C15 YRh<sub>2</sub>(110)/bcc W(110) interface / r²SCAN+rVV10 / ideal work of separation (W<sub>sep</sub>) 4.80 J m⁻² / minimum distance across the interface d<sub>min</sub> 2.41 Å / contact potential difference Φ(YRh<sub>2</sub>) − Φ(W) -0.80 eV
orthorhombic SrZnO<sub>2</sub>(001)/perovskite SrBiO<sub>3</sub>(011) interface / r²SCAN+rVV10 / ideal work of separation (W<sub>sep</sub>) 1.01 J m⁻² / minimum distance across the interface d<sub>min</sub> 2.35 Å / interfacial dipole 0.43 eV
Im-3m Ta(110) on C2/c SrGeO3(100), fit 3 / r²SCAN+rVV10 (remark: this method failed a lab check: work of separation) / ideal work of separation (W<sub>sep</sub>) 1.16 J m⁻²
tetragonal Mo<sub>5</sub>Si<sub>3</sub>(110)/orthorhombic AlTaO<sub>4</sub>(010) interface / r²SCAN+rVV10 (remark: this method failed a lab check: work of separation) / ideal work of separation (W<sub>sep</sub>) 1.60 J m⁻²
rhombohedral Ni<sub>3</sub>S<sub>2</sub>(10-11)/c-BN(100) interface / r²SCAN+rVV10 (remark: this method failed a lab check: work of separation) / ideal work of separation (W<sub>sep</sub>) 1.25 J m⁻²
cubic MgPd(110)/monoclinic BaBiO<sub>3</sub>(111) interface / r²SCAN+rVV10 (remark: this method failed a lab check: work of separation) / ideal work of separation (W<sub>sep</sub>) 2.35 J m⁻²
tetragonal NbAs(101)/rhombohedral TiNb<sub>3</sub>O<sub>6</sub>(10-11) interface / r²SCAN+rVV10 (remark: this method failed a lab check: work of separation) / ideal work of separation (W<sub>sep</sub>) 1.70 J m⁻²
cubic TiC(100)/hexagonal NbSi<sub>2</sub>(10-10) interface / r²SCAN+rVV10 / ideal work of separation (W<sub>sep</sub>) 2.48 J m⁻² / minimum distance across the interface d<sub>min</sub> 1.83 Å / contact potential difference Φ(TiC) − Φ(NbSi<sub>2</sub>) 0.13 eV
P63/mmc Mg(0001) on Pm-3m AuZn(110) / r²SCAN+rVV10 / ideal work of separation (W<sub>sep</sub>) 2.08 J m⁻² / minimum distance across the interface d<sub>min</sub> 2.61 Å / contact potential difference Φ(Mg) − Φ(AuZn) -1.17 eV
Ag(111) on MoSi2(101) (molybdenum disilicide structure) / r²SCAN+rVV10 / separation work 2.39 J m⁻² / effective work of adhesion min(W<sub>sep</sub>, 2γ_metal) 2.39 J m⁻² / contact angle (CA) 22 deg / interfacial distance 2.08 Å
Sn(100)/HfN(110) (rock salt structure) interface / r²SCAN+rVV10 / separation work 2.23 J m⁻² / effective work of adhesion min(W<sub>sep</sub>, 2γ_metal) 1.19 J m⁻² / contact angle (CA) 0 deg / interfacial distance 2.45 Å
Fm-3m CaO(100) on Pm-3m TlCl(100) / r²SCAN+rVV10 / ideal work of separation (W<sub>sep</sub>) 0.26 J m⁻² / minimum distance across the interface d<sub>min</sub> 2.98 Å / interfacial dipole -0.18 eV
P63/mmc AgCoO2(0001) on Pbcm PbO(100) / r²SCAN+rVV10 / ideal work of separation (W<sub>sep</sub>) 0.92 J m⁻² / minimum distance across the interface d<sub>min</sub> 2.71 Å / interfacial dipole 1.52 eV
fcc Al(111)/tetragonal Nb<sub>5</sub>Ge<sub>3</sub>(110) interface, lattice match 2 / r²SCAN+rVV10 / ideal work of separation (W<sub>sep</sub>) 3.22 J m⁻² / minimum distance across the interface d<sub>min</sub> 2.52 Å / contact potential difference Φ(Al) − Φ(Nb<sub>5</sub>Ge<sub>3</sub>) 0.275 eV
fcc Pt(111)/monoclinic AlNbO<sub>4</sub>(20-1) interface, lattice match 3 / r²SCAN+rVV10 (remark: this method failed a lab check: work of separation) / ideal work of separation (W<sub>sep</sub>) 0.817 J m⁻²
cubic YPd<sub>3</sub>(110)/cubic ZnSe(110) interface / r²SCAN+rVV10 (remark: this method failed a lab check: work of separation) / ideal work of separation (W<sub>sep</sub>) 1.78 J m⁻²
cubic GaAs(110)/orthorhombic KO(110) interface / r²SCAN+rVV10 / ideal work of separation (W<sub>sep</sub>) 0.47 J m⁻² / minimum distance across the interface d<sub>min</sub> 1.94 Å / interfacial dipole 1.82 eV
cubic TiN(100)/α-V<sub>3</sub>S(110) interface / r²SCAN+rVV10 / ideal work of separation (W<sub>sep</sub>) 2.08 J m⁻² / minimum distance across the interface d<sub>min</sub> 1.98 Å / contact potential difference Φ(TiN) − Φ(V<sub>3</sub>S) -0.73 eV
cubic Laves phase PrPt<sub>2</sub>(100)/orthorhombic InVO<sub>4</sub>(011) interface / r²SCAN+rVV10 (remark: this method failed a lab check: work of separation) / ideal work of separation (W<sub>sep</sub>) 2.14 J m⁻²
orthorhombic NbB(001)/trigonal Pd<sub>3</sub>P<sub>2</sub>S<sub>8</sub>(0001) interface / r²SCAN+rVV10 (remark: this method failed a lab check: work of separation) / ideal work of separation (W<sub>sep</sub>) 2.21 J m⁻²
orthorhombic TiSi(001)/trigonal Li<sub>2</sub>ZrF<sub>6</sub>(10-11) interface / r²SCAN+rVV10 (remark: this method failed a lab check: work of separation) / ideal work of separation (W<sub>sep</sub>) 0.68 J m⁻²
tetragonal Ba<sub>2</sub>HfS<sub>4</sub>(001)/cubic CdS(110) interface / r²SCAN+rVV10 / ideal work of separation (W<sub>sep</sub>) 0.50 J m⁻² / minimum distance across the interface d<sub>min</sub> 2.56 Å / interfacial dipole -1.54 eV
orthorhombic Ca<sub>3</sub>VN<sub>3</sub>(100)/trigonal SrSb<sub>2</sub>O<sub>6</sub>(10-12) interface / r²SCAN+rVV10 / ideal work of separation (W<sub>sep</sub>) 2.58 J m⁻² / minimum distance across the interface d<sub>min</sub> 1.83 Å / interfacial dipole -1.55 eV
tetragonal MoO<sub>2</sub>(101)/A15 Cr<sub>3</sub>Si(111) interface / r²SCAN+rVV10 / ideal work of separation (W<sub>sep</sub>) 3.80 J m⁻² / minimum distance across the interface d<sub>min</sub> 1.79 Å
cubic Gd<sub>2</sub>O<sub>3</sub>(110)/cubic AlP(110) interface / r²SCAN+rVV10 / ideal work of separation (W<sub>sep</sub>) 2.13 J m⁻² / minimum distance across the interface d<sub>min</sub> 1.77 Å / interfacial dipole -3.14 eV
CsCl-type PrHg(100)/Heusler Co<sub>2</sub>MnSn(100) interface / r²SCAN+rVV10 / ideal work of separation (W<sub>sep</sub>) 3.13 J m⁻² / minimum distance across the interface d<sub>min</sub> 2.48 Å / contact potential difference Φ(PrHg) − Φ(Co<sub>2</sub>MnSn) -1.08 eV
monoclinic TiS<sub>3</sub>(001)/rhombohedral Al<sub>2</sub>O<sub>3</sub>(11-23) interface, lattice match 3 / r²SCAN+rVV10 / ideal work of separation (W<sub>sep</sub>) 0.623 J m⁻² / minimum distance across the interface d<sub>min</sub> 2.44 Å / interfacial dipole -0.846 eV